Calculated properties

Task: estimate the hybrid DFT (HSE06) result for Au3V (Pm-3m, cubic) (remark: other calculations of this phase find no net moment).
Answer: magnetic moment 3.28 μB per formula unit